Q: What does r²SCAN+U give for olivine-type CoMgSiO4?
A: The heat capacity Cv at 50 K is 9.8 J/(mol K), the heat capacity Cv at 100 K is 39.9 J/(mol K), the heat capacity Cv at 200 K is 91.7 J/(mol K), the heat capacity Cv at 298 K is 121.1 J/(mol K), the heat capacity Cv at 600 K is 156.1 J/(mol K) and the heat capacity Cv at 1000 K is 167.3 J/(mol K).